We ran optB86b-vdW on VCrNi10 (C2/m) (remark: doubtful: it includes the strain energy of another functional's geometry) and found that its alloy formation enthalpy from the Cmmm parent compounds CrNi5 and VNi5 is -0.680 meV/atom.